First-principles data

| compound | symmetry | case | functional | result |
|---|---|---|---|---|
| trigonal AlIn2N2P | P3m1 | +2.25% shear strain between [11-20] and [1-100] | r2SCAN meta-GGA | density of states within about 0.2 eV of the Fermi energy 0.091 states/eV per atom; E_strained − E_unstrained 1.187 meV/atom; shear stress τ 1.012 GPa |
| rhombohedral C3GeSi3Sn | R3m | - | DFT-LDA | density of states within about 0.2 eV of the Fermi energy 0.141 states/eV per atom |
| NbWTe4 | P2/m | - | DFT-LDA | density of states within about 0.2 eV of the Fermi energy 0.596 states/eV per atom |
| hexagonal AuSiY | P63/mmc | - | DFT (PBEsol) | density of states within about 0.2 eV of the Fermi energy 0.393 states/eV per atom; Hill shear modulus 55.07 GPa; Young's modulus (Voigt–Reuss–Hill average) 141.4 GPa; C11 229.7 GPa; C12 94.69 GPa; C13 73.12 GPa |
| monoclinic C2CoPd5 | C2 | - | DFT (PBEsol) | density of states within about 0.2 eV of the Fermi energy 0.544 states/eV per atom |
| Ta2Ga | I4/mmm | - | BLYP | density of states within about 0.2 eV of the Fermi energy 0.822 states/eV per atom; mean magnitude of the group velocity on the Fermi surface 3.135 10⁵ m/s |
| tetragonal Al2AuPt2Ru | P-4m2 | - | mBEEF | density of states within about 0.2 eV of the Fermi energy 0.579 states/eV per atom |
| H-phase AlCTi2 | - | - | HSE06 hybrid DFT | density of states within about 0.2 eV of the Fermi energy 0.239 states/eV per atom |
| Ta2GaC MAX phase | P63/mmc | +2% biaxial strain in the (0001) plane, other dimensions held | r2SCAN meta-GGA | density of states within about 0.2 eV of the Fermi energy 0.400 states/eV per atom; E_strained − E_unstrained 15.41 meV/atom; mean biaxial stress (tension positive) 8.224 GPa |
| orthorhombic Nb3Ru | Immm | - | r2SCAN+SOC | density of states within about 0.2 eV of the Fermi energy 0.579 states/eV per atom; mean magnitude of the group velocity on the Fermi surface 5.344 10⁵ m/s |
| monoclinic S3SeWZr | Pm | +4.5% uniaxial strain along [001], other dimensions held | r2SCAN+rVV10 | density of states within about 0.2 eV of the Fermi energy 0.630 states/eV per atom; E_strained − E_unstrained 18.67 meV/atom; σ_uniaxial (tensile > 0) 6.152 GPa |
| rhombohedral Pd2Zn3 | R-3m | - | HSE06 hybrid DFT | density of states within about 0.2 eV of the Fermi energy 0.153 states/eV per atom |